When Rb3O2F2 (Immm) is calculated with r2SCAN, the energy above hull (E_hull) is 23 meV/atom, the energy of cohesion is 3.40 eV per atom and the calculated density is 3.56 g/cc.

We ran r2SCAN+rVV10 on Hf21.5La11.6Sr3.3O63.6 glass (remark: a learned potential made the glass) and found that its high-frequency dielectric constant is 4.13 and its static dielectric constant ε0 is 20.7.

When Co2KCs3Cl8 (P-3m1) is calculated with r2SCAN+U+rVV10, the conduction-band density-of-states effective mass is 9.3 mₑ, the conduction band effective density of states Nc at 300 K is 7.1e+20 cm⁻³, the E(next same-spin CB) − E(lowest CB) is 0.00 eV, the effective mass (holes) is 49 mₑ, the valence band DOS mass is 21 mₑ and the NV (300 K) is 2.4e+21 cm⁻³.

We ran r2SCAN+U on LaCuO3 (R-3c) and found that its shear modulus is 71 GPa and its Young's modulus of elasticity is 186 GPa.

We ran Boltzmann equation in the hybrid HSE06, with V's mass set to 24.3 on VMg2O3 (P-3m1) (temperature: 300, mass of: V, mass: 24.3) and found that its mean frequency-normalised phonon broadening at 300 K from HSE06 Boltzmann transport with one element's atomic mass artificially changed is 0.55 %, its coherence fraction κC/κL at 300 K (HSE06 phonon BTE, one element's mass changed) is 0.88 %, its HSE06-BTE ratio of four-phonon to total scattering for heat-conducting modes at T = 300 K, with the mass of one atomic species altered is 9.5 % and its MFP above which phonons carry half of the heat at 300 K (HSE06 Boltzmann transport, mass of one element altered) is 29.9 nm.

When ZnGeAsP (I2_12_12_1) is calculated with strained cells' levels (r2SCAN, without spin-orbit coupling), the valence-band deformation potential is 1.9 eV.

When In0.5625Al0.4375As0.875Sb0.125/In0.8125Ga0.1875P0.6875Sb0.3125 on GaSb(001) is calculated with HSE06 + spin-orbit coupling, the electron barrier from In0.5625Al0.4375As0.875Sb0.125 into In0.8125Ga0.1875P0.6875Sb0.3125 is -0.077 eV, the hole barrier from In0.5625Al0.4375As0.875Sb0.125 into In0.8125Ga0.1875P0.6875Sb0.3125 is -0.157 eV, the computed Eg(In0.5625Al0.4375As0.875Sb0.125) is 0.772 eV and the computed Eg(In0.8125Ga0.1875P0.6875Sb0.3125) is 0.538 eV.

When holes in the valence band of HfCu2SeS2 (C2/m) is calculated with r2SCAN + spin-orbit coupling (remark: The undoped crystal's own electrons and holes change the coefficient by 10 μV/K or more up to 10¹⁹ per cm³ at 900 K, and the second set's often at heavier doping and lower temperature too. Those values hang on the gap, and on giving electrons and holes the same relaxation time. r2SCAN usually makes a gap too narrow), the highest power factor normalised by the relaxation time at 300 K with a Seebeck coefficient of magnitude no less than 100 microvolts per K is 8.9 ×10¹⁰ W/(m K² s).

We ran r2SCAN on In2Na2S3 (C2/m) and found that its conduction-band effective mass is 0.30 mₑ.

When Cs6I3Cl2F (C2/m) is calculated with r2SCAN+rVV10, the avg. Bader charge (Cs) is 0.83 e, the avg. Bader charge (I) is -0.80 e, the avg. Bader charge (Cl) is -0.86 e and the avg. Bader charge (F) is -0.90 e.

When Bi2Pt (Pnnm) is calculated with r2SCAN+rVV10, the imaginary part of the interband dielectric function at 0.5 eV is 32, the imaginary part of the interband dielectric function at 0.75 eV is 42, the imaginary part of the interband dielectric function at 1 eV is 36, the imaginary part of the interband dielectric function at 1.25 eV is 31, the imaginary part of the interband dielectric function at 1.5 eV is 32 and the imaginary part of the interband dielectric function at 2 eV is 30.

We ran r2SCAN on SnTa2O6 (C2/c) and found that its largest linear electro-optic coefficient is 0.00 pm/V, its maximum n³r is 0.00 pm/V and its maximum electro-optic figure of merit n³r/ε (ε along the field) is 0.00 pm/V.